First-principles data

According to r²SCAN, Ba$_2$TaMoN$_5$ (space group Cmc2$_1$) (temperature: 600 K) has a frequency below which phonons contribute 50% of κ$_L$ in 100 nm grains of 74 cm^-1 and a frequency below which phonons contribute 90% of κ$_L$ in 100 nm grains of 459 cm^-1.
According to r2SCAN+rVV10, ordered Ba$_{0.5}$Sr$_{0.5}$Te$_{0.5}$Se$_{0.5}$ (space group R3m) (temperature: 300 K) has a frequency below which phonons contribute 50% of κ$_L$ in 100 nm grains of 58 cm^-1 and a frequency below which phonons contribute 90% of κ$_L$ in 100 nm grains of 101 cm^-1.
According to r2SCAN+rVV10, WMoTe3Se (space group P-6m2) (at 300 K) has a frequency below which phonons contribute 50% of κ$_L$ in 100 nm grains of 68 cm^-1 and a frequency below which phonons contribute 90% of κ$_L$ in 100 nm grains of 107 cm^-1.
According to r²SCAN, C3S (Ca$_3$SiO$_5$) (space group P6$_3$mc) (temperature: 300 K) has a frequency below which phonons contribute 50% of κ$_L$ in 100 nm grains of 93 cm^-1 and a frequency below which phonons contribute 90% of κ$_L$ in 100 nm grains of 263 cm^-1.
According to r²SCAN, Cr3Sn2Se8 (space group C2/m) (at 600 K) has a frequency below which phonons contribute 50% of κ$_L$ in 100 nm grains of 40 cm^-1 and a frequency below which phonons contribute 90% of κ$_L$ in 100 nm grains of 100 cm^-1.
According to r2SCAN+rVV10, CrNbSe4S (space group P21/m) (at 300 K) has a frequency below which phonons contribute 50% of κ$_L$ in 100 nm grains of 65 cm^-1 and a frequency below which phonons contribute 90% of κ$_L$ in 100 nm grains of 130 cm^-1.
At the r2SCAN+rVV10 level, YMnTe$_3$ (space group P2$_1$/m) (temperature: 300 K) shows a frequency below which phonons contribute 50% of κ$_L$ in 100 nm grains of 45 cm^-1 and a frequency below which phonons contribute 90% of κ$_L$ in 100 nm grains of 98 cm^-1.
At the r²SCAN level, Cu2ZnGeSe4 (space group I-4) (at 300 K) shows a frequency below which phonons contribute 50% of κ$_L$ in 100 nm grains of 47 cm^-1 and a frequency below which phonons contribute 90% of κ$_L$ in 100 nm grains of 101 cm^-1.
According to r²SCAN, BYF (BaY$_2$F$_8$) (space group P4/mmm) (temperature: 300 K) has a frequency below which phonons contribute 50% of κ$_L$ in 100 nm grains of 75 cm^-1 and a frequency below which phonons contribute 90% of κ$_L$ in 100 nm grains of 243 cm^-1.
According to r2SCAN+rVV10, BaAl2Te4 (space group P4/nbm) (at 300 K) has a frequency below which phonons contribute 50% of κ$_L$ in 100 nm grains of 44 cm^-1 and a frequency below which phonons contribute 90% of κ$_L$ in 100 nm grains of 306 cm^-1.
At the r²SCAN level, TaO2 (space group Pbca) (at 600 K) shows a frequency below which phonons contribute 50% of κ$_L$ in 100 nm grains of 82 cm^-1 and a frequency below which phonons contribute 90% of κ$_L$ in 100 nm grains of 304 cm^-1.
According to r2SCAN+rVV10, ordered Ba$_{0.8}$Ca$_{0.2}$Te (space group R-3m) (temperature: 600 K) has a frequency below which phonons contribute 50% of κ$_L$ in 100 nm grains of 50 cm^-1 and a frequency below which phonons contribute 90% of κ$_L$ in 100 nm grains of 86 cm^-1.
According to r2SCAN+rVV10, VSe$_5$ (space group Cmcm) (temperature: 300 K) has a frequency below which phonons contribute 50% of κ$_L$ in 100 nm grains of 63 cm^-1 and a frequency below which phonons contribute 90% of κ$_L$ in 100 nm grains of 124 cm^-1.
At the r²SCAN level, thallium pentaphosphide (TlP$_5$) (space group Pmc2$_1$) (temperature: 300 K) shows a frequency below which phonons contribute 50% of κ$_L$ in 100 nm grains of 131 cm^-1 and a frequency below which phonons contribute 90% of κ$_L$ in 100 nm grains of 297 cm^-1.
According to r²SCAN, SrAgSeF (space group P4/nmm) (temperature: 300 K) has a frequency below which phonons contribute 50% of κ$_L$ in 100 nm grains of 89 cm^-1 and a frequency below which phonons contribute 90% of κ$_L$ in 100 nm grains of 269 cm^-1.
At the r2SCAN+U level, MnHfSb$_2$O$_8$ (space group Cmmm) (temperature: 600 K) shows a frequency below which phonons contribute 50% of κ$_L$ in 100 nm grains of 97 cm^-1 and a frequency below which phonons contribute 90% of κ$_L$ in 100 nm grains of 293 cm^-1.
At the r²SCAN level, rubidium neodymium tetraphosphate (RbNdP$_4$O$_{12}$) (space group C2/c) (temperature: 300 K) shows a frequency below which phonons contribute 50% of κ$_L$ in 100 nm grains of 54 cm^-1 and a frequency below which phonons contribute 90% of κ$_L$ in 100 nm grains of 388 cm^-1.
At the r²SCAN level, HfZrSi2O8 (space group I-4m2) (at 600 K) shows a frequency below which phonons contribute 50% of κ$_L$ in 100 nm grains of 105 cm^-1 and a frequency below which phonons contribute 90% of κ$_L$ in 100 nm grains of 444 cm^-1.
At the r2SCAN+U level, Ni$_2$Mn$_3$O$_8$ (space group C2/m) (temperature: 300 K) shows a frequency below which phonons contribute 50% of κ$_L$ in 100 nm grains of 117 cm^-1 and a frequency below which phonons contribute 90% of κ$_L$ in 100 nm grains of 285 cm^-1.
According to r2SCAN+U, FeSiP$_3$O$_{11}$ (space group R-3c) (temperature: 600 K) has a frequency below which phonons contribute 50% of κ$_L$ in 100 nm grains of 67 cm^-1 and a frequency below which phonons contribute 90% of κ$_L$ in 100 nm grains of 328 cm^-1.
At the r2SCAN+U level, NiScGaO$_4$ (space group Imma) (temperature: 600 K) shows a frequency below which phonons contribute 50% of κ$_L$ in 100 nm grains of 103 cm^-1 and a frequency below which phonons contribute 90% of κ$_L$ in 100 nm grains of 280 cm^-1.
At the r2SCAN+rVV10 level, K2NaInAs2 (space group Ibam) (at 300 K) shows a frequency below which phonons contribute 50% of κ$_L$ in 100 nm grains of 45 cm^-1 and a frequency below which phonons contribute 90% of κ$_L$ in 100 nm grains of 123 cm^-1.
According to r2SCAN+rVV10, Ca$_3$Se$_2$S (space group P-3m1) (temperature: 300 K) has a frequency below which phonons contribute 50% of κ$_L$ in 100 nm grains of 98 cm^-1 and a frequency below which phonons contribute 90% of κ$_L$ in 100 nm grains of 177 cm^-1.
According to r²SCAN, Cs$_2$TiGe$_3$O$_9$ (space group P6$_3$/m) (temperature: 600 K) has a frequency below which phonons contribute 50% of κ$_L$ in 100 nm grains of 49 cm^-1 and a frequency below which phonons contribute 90% of κ$_L$ in 100 nm grains of 312 cm^-1.